| formula | symmetry | functional | vibrational free energy (50 K) [meV/atom] | vibrational free energy (100 K) [meV/atom] | vibrational free energy (200 K) [meV/atom] | vibrational free energy (298 K) [meV/atom] | vibrational free energy (600 K) [meV/atom] | vibrational free energy (1000 K) [meV/atom] |
|---|---|---|---|---|---|---|---|---|
| Mg2Al4Si5O18 | Cccm | r²SCAN | 96 | 96 | 90 | 78 | 13 | -125 |